Simulation summary

We ran hybrid DFT (HSE06) on the Cu₂SiSe₃ (001) surface in Cc, #9 (a half-occupied layer of Se termination above 2 Se, from the bulk band edges) and found that its surface ionization potential is 6.17 eV. When the Cd₄MgSe₂Te₃ (112̄0) surface in R3m, #160 (8.9 Å thick film) is calculated with HSE03, the surface ionization potential is 5.95 eV. We ran hybrid DFT (HSE06) on the CrN₂ (0001) surface in P6₃/mmc, #194 (N termination above Cr, from the bulk band edges) and found that its surface ionization potential is 7.17 eV. We ran hybrid DFT (HSE06) on the (100) surface of Ca2V2O7 in P-1 (ending in O over O and O, from the bulk band edges) and found that its surface ionization potential is 8.16 eV. When the (10-1) surface of C22H34Co2N2O20 in P-1 (ending in H over CO and O, from the bulk band edges) is calculated with r2SCAN+rVV10, the surface ionization potential is 4.87 eV. We ran hybrid DFT (HSE06) on the (10-2) surface of RbBa2(N3)5 in P2/c (ending in N over RbN, from the bulk band edges) and found that its surface ionization potential is 6.33 eV. When the gamma-TaON (100) surface (N termination above Ta, from the bulk band edges) is calculated with DFT (r2SCAN), the surface ionization potential is 7.06 eV. We ran hybrid DFT (HSE06) on the (120) surface of NaMoSbO5 in P21/c (ending in O over O, Mo, Na, O, O and SbO, from the bulk band edges) and found that its surface ionization potential is 7.76 eV. When the RuAg₂O₂F₄ (110) surface in C2/m, #12 (F termination above Ag, from the bulk band edges) is calculated with hybrid DFT (HSE06), the surface ionization potential is 7.49 eV. When the Bi₂Ba₂O₂Se₃ (001) surface in C2/m, #12 (a half-occupied layer of Se termination above Bi, Se and O, from the bulk band edges) is calculated with r2SCAN+rVV10, the surface ionization potential is 5.14 eV. We ran DFT (r2SCAN) on the V₂Ta₂BaO₁₁ (101̄4) surface in R3̄m, #166 (a half-occupied layer of Ta₂O₆ termination above V, from the bulk band edges) and found that its surface ionization potential is 8.32 eV. We ran DFT (r2SCAN) on the (11-20) surface of SrIn2P2 in R-3m (6.1 Å film) and found that its surface ionization potential is 3.71 eV.